First-principles data

Task: estimate the DFT-r2SCAN result for AgCsCl$_2$ in R-3m.
Answer: cell volume (hexagonal axes) 391.1 Å³ and number of atoms in the cell 12